Computed values

At the rigid-ion Morse (force field) level, ZrGeO4 (space group Cmmm) shows a unit cell volume (Z = 2) of 132.7 Å³.
At the r²SCAN+SOC level, Li3BiO4 (space group I-43m) shows a unit cell volume (Z = 8) of 653.2 Å³.
According to r²SCAN+rVV10, tetragonal CaHg2Cl6 (space group P42/mnm) has a unit cell volume (Z = 2) of 482.8 Å³.
At the DFT (r2SCAN) level, Y2Ag3MgSe6 (space group C2/m) shows a unit cell volume (Z = 2) of 568.1 Å³.
At the hybrid DFT (HSE06) level, orthorhombic AlTi3O8 (space group Pmmn) shows a unit cell volume (24 atoms) of 264.7 Å³ and a volume per atom of 11.03 Å³.
At the r²SCAN+U level, orthorhombic SrLa3Ni2O8 (space group Amm2) shows a unit cell volume of 370.2 Å³ and a number of formula units Z of 2.
According to hybrid DFT (HSE06), orthorhombic Fe4Pt3Mn (space group Pmmm) (remark: doubtful: the cell isn't fully relaxed) has a unit cell volume of 114.6 Å³, a number of formula units Z of 1 and a volume per atom of 14.33 Å³.
At the SevenNet-l3i5 (machine-learned potential) level, orthorhombic FeTaS4 (space group Cmmm) shows a unit cell volume (Z = 2) of 211.1 Å³.
At the PET-MAD-S 1.6 (machine-learned potential) level, monoclinic HfNb2MoC4 (space group C2/m) shows a unit cell volume (Z = 2) of 179.9 Å³.
At the r²SCAN+rVV10 level, orthorhombic Cs10AlO5 (space group Pnnm) shows a unit cell volume (64 atoms) of 3187 Å³.
At the LAK level, Ga3NPSb (space group P3m1) shows a unit cell volume (6 atoms) of 124.5 Å³.
According to DFT (r2SCAN), TmAlSi (space group Cmcm) has a unit cell volume (Z = 4) of 225.4 Å³ and a volume per atom of 18.78 Å³.
According to DFT (r2SCAN), tetragonal GeSiC (space group I-4m2) has a unit cell volume (12 atoms) of 167.8 Å³.
According to PET-OMat-S (machine-learned potential), rhombohedral In4BSb5 (space group R3m) has a unit cell volume (hexagonal axes, Z = 3) of 983.5 Å³.
At the PBE+D3(BJ) level, monoclinic CaCdI4 (space group C2/m) shows a unit cell volume (Z = 2) of 450.0 Å³ and a volume per atom of 37.50 Å³.
According to DFT (r2SCAN), PbVO3Cl (space group Pnma) has a unit cell volume of 385.9 Å³ and a number of formula units Z of 4.